Calculated properties

Compound & Symmetry & Method & Result \\
\hline
AuSb2Sn & Cmmm, no. 65 & r2SCAN+rVV10 & ε″ (interband, 3 eV) 5.4; ε″ (interband, 5 eV) 3.2 \\
GeLaPd2Si & I4mm, no. 107 & r²SCAN & ε″ (interband, 0.5 eV) 46; ε″ (interband, 0.75 eV) 35; ε″ (interband, 1 eV) 23; ε″ (interband, 1.25 eV) 15; ε″ (interband, 1.5 eV) 12; ε″ (interband, 2 eV) 7.3 \\
Sr2Cu2Sn & Immm & r²SCAN & ε″ (interband, 3 eV) 8.2; ε″ (interband, 5 eV) 5.4 \\
HfPRh5 & P4/mmm, no. 123 & r²SCAN & ε″ (interband, 0.5 eV) 68; ε″ (interband, 0.75 eV) 51; ε″ (interband, 1 eV) 33; ε″ (interband, 1.25 eV) 27; ε″ (interband, 1.5 eV) 22; ε″ (interband, 2 eV) 19 \\